Simulation summary

Ta$_{3}$NbB [Cmcm] (spin-orbit: if heavy) was studied in Eliashberg theory (on r2SCAN's linear response, with PBEsol's spin-orbit correction), where its r2SCAN-based isotropic Migdal–Eliashberg critical temperature corrected for spin-orbit interaction where applicable equals 4.2 K, its T$_{c}$ (anisotropic Eliashberg, r2SCAN, any SOC correction included) equals 4.5 K, its λ$_{ep}$ equals 0.70, its Allen-Dynes logarithmic average frequency ω$_{ln}$ (r2SCAN, any SOC correction included) equals 14.4 meV, its linear specific heat coefficient γ$_{el}$ (r2SCAN, incl. any SOC correction) equals 16.16 mJ/(mol K²) and its clean-limit λ$_{L}$ (r2SCAN, SOC-corrected where applicable) equals 43 nm. Within isotropic Eliashberg theory in r2SCAN, TiNb$_{2}$Mo [F$\bar{4}$3m] (spin-orbit: if heavy) is found to have a r2SCAN-based isotropic Migdal–Eliashberg critical temperature corrected for spin-orbit interaction where applicable of 17.7 K.